trigonal Sc6Ca2SrO12 (P-3, trigonal) / r2SCAN / volume of the conventional unit cell 254.3 Å³ / number of atoms in the cell 21 / volume per atom 12.11 Å³
tetragonal AuLi3Se2 (P42/mcm, tetragonal) / r2SCAN / volume of the conventional unit cell 241.0 Å³ / number of atoms in the cell 12
TlI (Cmcm) / rev-vdW-DF2 / volume of the conventional unit cell (8 atoms) 311.7 Å³
monoclinic Bi4PO4I (C2/m, monoclinic) / MACE-MPA-0 (machine-learned potential) / volume of the conventional unit cell 428.6 Å³ / number of formula units Z 2 / volume per atom 21.43 Å³
cubic BiNa2Cs (Fm-3m, cubic) / r2SCAN / volume of the conventional unit cell 553.3 Å³ / number of atoms in the cell 16
trigonal Ti2SSe2Te (P3m1, trigonal) / rev-vdW-DF2 / volume of the conventional unit cell 133.2 Å³ / number of formula units Z 1
rhombohedral La2Si2Te (R-3m, rhombohedral) / PET-OMat-S (machine-learned potential) / volume of the conventional unit cell (hexagonal axes, 15 atoms) 395.3 Å³
AgCu2GeF8 (P-1) / r2SCAN+U / volume of the conventional unit cell (12 atoms) 157.0 Å³